Simulation summary

MgBiO3 (R3) by DFT-r2SCAN → highest thickness-shear piezoelectric coupling K² 0.8 %, largest effective e_31 of a substrate-clamped film 0.56 C/m2, (e_31,f²/ε)_max 2.3 GPa
MnCaTeO6 (P312) by r²SCAN+U and HSE06 → highest thickness-shear piezoelectric coupling K² 0.8 %, largest effective e_31 of a substrate-clamped film 0.37 C/m2, (e_31,f²/ε)_max 1.3 GPa
Pb2CuO4H4Cl2 (P4mm) by r²SCAN+rVV10 and HSE06 → highest thickness-shear piezoelectric coupling K² 0.0 %, largest effective e_31 of a substrate-clamped film 0.05 C/m2, (e_31,f²/ε)_max 0.03 GPa
AgMgGaTe3 (Cm) by r²SCAN+rVV10 and r²SCAN → highest thickness-shear piezoelectric coupling K² 0.5 %, largest effective e_31 of a substrate-clamped film 0.11 C/m2, (e_31,f²/ε)_max 0.1 GPa
RhSi3P2 (P1) by DFT-r2SCAN → highest thickness-shear piezoelectric coupling K² 0.1 %, largest effective e_31 of a substrate-clamped film 0.18 C/m2, (e_31,f²/ε)_max 0.2 GPa
zinc-blende MnTe by r²SCAN+rVV10 and PBEsol+U → highest thickness-shear piezoelectric coupling K² 0.1 %, largest effective e_31 of a substrate-clamped film 0.03 C/m2, (e_31,f²/ε)_max 0.02 GPa
BeCd4S5 (I-4) by DFT-r2SCAN → highest thickness-shear piezoelectric coupling K² 2.7 %, largest effective e_31 of a substrate-clamped film 0.29 C/m2, (e_31,f²/ε)_max 1.0 GPa
InGeNbO6 (P42nm) by DFT-r2SCAN → highest thickness-shear piezoelectric coupling K² 1.8 %, largest effective e_31 of a substrate-clamped film 0.63 C/m2, (e_31,f²/ε)_max 1.9 GPa
RbCdCO3F (P-6c2) by DFT-r2SCAN → highest thickness-shear piezoelectric coupling K² 0.0 %, largest effective e_31 of a substrate-clamped film 0.03 C/m2, (e_31,f²/ε)_max 0.01 GPa
NbInO4 (Pnc2) by DFT-r2SCAN → highest thickness-shear piezoelectric coupling K² 23.1 %, largest effective e_31 of a substrate-clamped film 1.94 C/m2, (e_31,f²/ε)_max 17.9 GPa
Sn2Ru3Ta2 (R3m) by DFT-r2SCAN → highest thickness-shear piezoelectric coupling K² 2.5 %, largest effective e_31 of a substrate-clamped film 1.60 C/m2, (e_31,f²/ε)_max 5.6 GPa
La4Ba3O9 (R3) by DFT-r2SCAN → highest thickness-shear piezoelectric coupling K² 1.5 %, largest effective e_31 of a substrate-clamped film 0.42 C/m2, (e_31,f²/ε)_max 0.6 GPa
Cu3TeS3Cl (R3m) by DFT-r2SCAN → highest thickness-shear piezoelectric coupling K² 1.4 %, largest effective e_31 of a substrate-clamped film 0.20 C/m2, (e_31,f²/ε)_max 0.37 GPa
Li2MnSnS4 (Pna21) by r²SCAN and HSE06 → highest thickness-shear piezoelectric coupling K² 3.4 %, largest effective e_31 of a substrate-clamped film 0.29 C/m2, (e_31,f²/ε)_max 1.2 GPa
Ti3GeO8 (C222) by DFT-r2SCAN → highest thickness-shear piezoelectric coupling K² 0.9 %, largest effective e_31 of a substrate-clamped film 0.60 C/m2, (e_31,f²/ε)_max 2.0 GPa
SbO2 (Pna21) by DFT-r2SCAN → highest thickness-shear piezoelectric coupling K² 2.8 %, largest effective e_31 of a substrate-clamped film 0.67 C/m2, (e_31,f²/ε)_max 2.5 GPa
MgCa2AsP (Cmc21) by DFT-r2SCAN → highest thickness-shear piezoelectric coupling K² 2.1 %, largest effective e_31 of a substrate-clamped film 0.42 C/m2, (e_31,f²/ε)_max 1.4 GPa
AgAlP2Se6 (C2) by r²SCAN+rVV10 and r²SCAN → highest thickness-shear piezoelectric coupling K² 0.9 %, largest effective e_31 of a substrate-clamped film 0.25 C/m2, (e_31,f²/ε)_max 0.5 GPa
BeZnTe2 (Cm) by r²SCAN+rVV10 and r²SCAN → highest thickness-shear piezoelectric coupling K² 0.5 %, largest effective e_31 of a substrate-clamped film 0.12 C/m2, (e_31,f²/ε)_max 0.18 GPa
gamma-FeNaO2 by r²SCAN+U and HSE06 → highest thickness-shear piezoelectric coupling K² 0.0 %, largest effective e_31 of a substrate-clamped film 0.02 C/m2, (e_31,f²/ε)_max 0.01 GPa
AlCuSiSe4 (I-4) by DFT-r2SCAN → highest thickness-shear piezoelectric coupling K² 0.3 %, largest effective e_31 of a substrate-clamped film 0.12 C/m2, (e_31,f²/ε)_max 0.18 GPa
CuBi2KS4 (Cmc21) by DFT-r2SCAN → highest thickness-shear piezoelectric coupling K² 4.2 %, largest effective e_31 of a substrate-clamped film 0.91 C/m2, (e_31,f²/ε)_max 2.6 GPa
In2V2O7 (Cm) by r²SCAN+U and HSE06 → highest thickness-shear piezoelectric coupling K² 2.1 %, largest effective e_31 of a substrate-clamped film 0.69 C/m2, (e_31,f²/ε)_max 1.8 GPa
ordered Hg0.5Cd0.5S (P3m1) by r²SCAN+rVV10 and r²SCAN → highest thickness-shear piezoelectric coupling K² 8.0 %, largest effective e_31 of a substrate-clamped film 0.64 C/m2, (e_31,f²/ε)_max 3.5 GPa
CdAsP (I212121) by DFT-r2SCAN → highest thickness-shear piezoelectric coupling K² 1.4 %, largest effective e_31 of a substrate-clamped film 0.45 C/m2, (e_31,f²/ε)_max 1.4 GPa
AgCuAl2Te4 (I-42m) by r²SCAN+rVV10 and r²SCAN → highest thickness-shear piezoelectric coupling K² 0.0 %, largest effective e_31 of a substrate-clamped film 0.02 C/m2, (e_31,f²/ε)_max 0 GPa